BiCuPtS3 [P2_12_12_1, no. 19], bismuth self-interstitial by r2SCAN with HSE06 band edges (remark: further charges may be stable) => unpaired electrons (charge +3) 0.00, unpaired electrons (charge +1) 0.00, unpaired electrons (charge 0) 1
MoS4Se4W3 [P3m1, no. 156] by r2SCAN+rVV10 => electron effective mass 0.44 electron masses
Al6La2PtSi4 [R-3m, no. 166] by r2SCAN => electrons per atom (filled shells, La 5d) 2.2, band centre from the Fermi level (filled shells, La 5d) -2.74 eV, electrons per atom (filled shells, La 4f) 0.2, band centre from the Fermi level (filled shells, La 4f) -1.93 eV, electrons per atom (filled shells, Pt 5d) 9.0, band centre from the Fermi level (filled shells, Pt 5d) -4.69 eV
Ca2Ga3Zn2 [C2/m, no. 12] by r2SCAN => interband ε2 (0.5 eV) 61, interband ε2 (0.75 eV) 38, interband ε2 (1 eV) 30, interband ε2 (1.25 eV) 24, interband ε2 (1.5 eV) 26, interband ε2 (2 eV) 23
AgAsO4Zn [I-4, no. 82], +0.75% biaxial strain parallel to (001) by HISS => calculated band gap 3.7 eV
PuGa3 [P63/mmc] by r2SCAN => nearest neighbours (Ga–Ga) 2.77 Å, nearest neighbours (Pu–Ga) 3.04 Å
C2ScTa [I4_1/amd, no. 141] by r2SCAN => volume 12 Å³ per atom
Y4Ag2InAl [R-3m] by r2SCAN => electrons per atom (filled shells, In 5p) 2.8, band centre from the Fermi level (filled shells, In 5p) -1.79 eV, electrons per atom (filled shells, Al 3p) 2.7, band centre from the Fermi level (filled shells, Al 3p) -1.73 eV
Hg2PuRb2Te4 [C2/m, no. 12] by HSE06 => calculated band gap 0.0 eV
Ba4MgN6Si2 [Fddd, no. 70], electrons by r2SCAN + SOC => Seebeck coefficient at 900 K (doping 1e+18 per cm³) -676 μV/K, Seebeck coefficient at 900 K (doping 1e+19 per cm³) -478 μV/K, Seebeck coefficient at 900 K (doping 1e+20 per cm³) -282 μV/K, Seebeck coefficient at 900 K (doping 1e+21 per cm³) -105 μV/K
Mg2MnN4Ti [P2/m, no. 10] by HSE06 => calculated least direct gap 1.54 eV
Lu5Ru2O12 [C2/m], (11-1) surface, ending in Lu over 2 O by r2SCAN => outer atoms move out from slab middle (Lu) -0.20 Å
Ta4AgSe2 [P-4m2] by r2SCAN+rVV10 => density 12.12 g/cm³, cohesive energy 6.26 eV/atom, states at Fermi level 0.508 per eV per atom
GaN (gallium nitride), strontium replacing gallium by DD-RSH-CAM => transition level above valence band (+1/0) 0.64 eV, transition level below conduction band (+1/0) 2.99 eV, transition level above valence band (0/-1) 1.48 eV, transition level below conduction band (0/-1) 2.15 eV
IrMg [Cmmm, no. 65] by r2SCAN => interband ε2 (0.5 eV) 40, interband ε2 (0.75 eV) 37, interband ε2 (1 eV) 41, interband ε2 (1.25 eV) 38, interband ε2 (1.5 eV) 26, interband ε2 (2 eV) 20
anti-Th3P4-type Bi3La4 by r2SCAN+rVV10 => states at the Fermi level per eV per atom of its element (La 5d) 0.99, states at the Fermi level per eV per atom of its element (La 4f) 0.078, states at the Fermi level per eV per atom of its element (Bi 6s) 0.007, states at the Fermi level per eV per atom of its element (Bi 6p) 0.071
AuHfPt2 [P4/mmm, no. 123] by r2SCAN => states at the Fermi level 0.26 per eV per atom
Cr5W [Cmmm, no. 65] by r2SCAN => unscreened plasma energy of free electrons 3.27 eV, least unscreened plasma energy over polarisations 2.83 eV, lowest plasmon 17.14 eV, sunlight absorbed by an opaque piece 45 %, daylight through a 10 nm film 11 %, width of hyperbolic range 0.00 eV
CuGaZn [P-62m, no. 189], same cell size and shape as IrZnGa by LAK (remark: doubtful) => density of states within about 0.2 eV of the Fermi level 0.232 states/eV per atom
urea (CH4N2O) by TASK => hole mass (harmonic mean over directions) 5.605 m_e
O25Ta9V [I-4, no. 82], vanadium vacancy by r2SCAN with HSE06 band edges (remark: further charges may be stable) => unpaired electrons (charge +3) 0.00, unpaired electrons (charge +2) 1, unpaired electrons (charge -1) 2, unpaired electrons (charge -5) 0.00
Ge4La3Pd4 [Immm, no. 71] by r2SCAN => magnetic moment 0.0 μB per atom
AlZr3 [I4/mmm, no. 139] by r2SCAN => states at the Fermi level 0.94 per eV per atom
γ'-molybdenum monocarbide, at a pressure of 12 GPa by SCAN+rVV10 => density of states within about 0.2 eV of the Fermi level 0.314 states/eV per atom
Sc2CoZnC [P4/mmm] by r2SCAN => colour CIELAB (L*) 73, colour CIELAB (a*) -3, colour CIELAB (b*) -7, colour CIELAB (C*) 7
Pd4Sb4Zr3 [Pm, no. 6] by r2SCAN => resistivity times mean free path along worst axis 179 ×10⁻¹⁶ Ω m²
Ag2Cl8NaSb [P-1, no. 2] by r2SCAN+rVV10 => distance to the next valence band 0.01 eV
As4Ba2CaGa2 [C2/m, no. 12] by r2SCAN + SOC (remark: The undoped crystal's own electrons and holes change the coefficient by 10 μV/K or more up to 10¹⁸ per cm³ at 300 K, up to 10²⁰ at 600 K and up to 10²⁰ at 900 K, and the second set's often at heavier doping and lower temperature too. Those values, of which some even have their sign reversed, hang on the gap, and on giving electrons and holes the same relaxation time. r2SCAN usually makes a gap too narrow. HSE06 gives these bands a gap of 0.52 eV) => undoped Seebeck coefficient (best conducting, 300 K) -420 μV/K, undoped Seebeck coefficient (best conducting, 600 K) -265 μV/K, undoped Seebeck coefficient (best conducting, 900 K) -208 μV/K, undoped Seebeck coefficient (second, 300 K) 304 μV/K, undoped Seebeck coefficient (second, 600 K) 289 μV/K, undoped Seebeck coefficient (second, 900 K) 279 μV/K
Al2BaO14P4 [P-1, no. 2], oxygen vacancy, Wyckoff position 2i (0.07, 0.68, 0.26) by r2SCAN with HSE06 band edges => transition level above valence band (+2/+1) 2.47 eV, transition level below conduction band (+2/+1) 5.00 eV, transition level above valence band (+1/0) 2.51 eV, transition level below conduction band (+1/0) 4.96 eV, transition level above valence band (0/-1) 6.80 eV, transition level below conduction band (0/-1) 0.67 eV
perovskite calcium stannate by r2SCAN => mean linear thermal expansion (100 K) 3.2 ppm/K, mean linear thermal expansion (200 K) 6.4 ppm/K, mean linear thermal expansion (300 K) 8.0 ppm/K, mean linear thermal expansion (400 K) 8.8 ppm/K, mean linear thermal expansion (500 K) 9.3 ppm/K, mean linear thermal expansion (700 K) 9.7 ppm/K
Co2NbRu [P4/mmm, no. 123], same cell size and shape as VRuCo2 by HSE06 (remark: doubtful) => lowest optical phonon at the zone centre (negative if imaginary) 218.3 cm⁻¹
BaHf2O5 [C2/m, no. 12], barium vacancy, 2a position (0, 0, 0), optimal growth conditions for forming this defect by r2SCAN with HSE06 band edges => formation energy with Fermi level in mid gap 0.01 eV